{"formula": "AlFeMnNb", "sg": "F-43m, No. 216", "xc": "SevenNet-0 (machine-learned potential)", "unit cell volume (16 atoms) [Å³]": 213.8}
{"formula": "RuFeK2O6", "sg": "R-3m, No. 166", "xc": "PET-OMat-S (machine-learned potential)", "unit cell volume (hexagonal axes, 60 atoms) [Å³]": 755.1}
{"formula": "MgZrIrRh", "sg": "P-42m", "xc": "r²SCAN+rVV10", "unit cell volume (Z = 4) [Å³]": 257.4, "volume per atom [Å³]": 16.09}
{"formula": "Zn3Cd2Rh", "sg": "P4/mmm, No. 123", "xc": "HSE06", "unit cell volume (Z = 1) [Å³]": 99.64}
{"formula": "TbFeO3", "sg": "Pnma", "xc": "r²SCAN0", "unit cell volume (Z = 4) [Å³]": 223.0}
{"formula": "YNa2SbTe4", "sg": "P2/m, No. 10", "xc": "LDA", "unit cell volume [Å³]": 236.5, "number of atoms in the cell": 8}
{"formula": "HgBi2O2S2", "sg": "C2/m, No. 12", "xc": "r²SCAN+D4", "unit cell volume (Z = 2) [Å³]": 290.2, "volume per atom [Å³]": 20.73}
{"formula": "GdPt5Al2", "sg": "I4/mmm", "xc": "PBEsol", "unit cell volume (Z = 2) [Å³]": 250.4}
{"formula": "TiFeCoIn", "sg": "F-43m", "xc": "PBEsol", "unit cell volume (Z = 4) [Å³]": 212.8}
{"formula": "Ir9Tm2B6", "sg": "P6/mmm, No. 191", "xc": "r2SCAN", "unit cell volume (17 atoms) [Å³]": 232.2}
{"formula": "Cd2Mg2Se3S", "sg": "P1, No. 1", "xc": "optPBE-vdW", "unit cell volume (8 atoms) [Å³]": 209.2, "volume per atom [Å³]": 26.15}
{"formula": "Mg4TeSeS10", "sg": "P-1, No. 2", "xc": "PET-OMat-S (machine-learned potential)", "unit cell volume [Å³]": 351.8, "number of formula units Z": 1, "volume per atom [Å³]": 21.99}
{"formula": "SrKSb", "sg": "P4/nmm, No. 129", "xc": "r2SCAN", "unit cell volume (Z = 2) [Å³]": 265.9}
{"formula": "TaW2Mo5", "sg": "P42/mmc", "xc": "EAM (force field)", "unit cell volume [Å³]": 256.0, "number of atoms in the cell": 16, "volume per atom [Å³]": 16.00}
{"formula": "NbKRb2O4", "sg": "I-42m, No. 121", "xc": "r2SCAN", "unit cell volume (16 atoms) [Å³]": 375.4}
{"formula": "InTi2YC", "sg": "P4/mmm, No. 123", "xc": "SOGGA", "unit cell volume [Å³]": 86.41, "number of atoms in the cell": 5}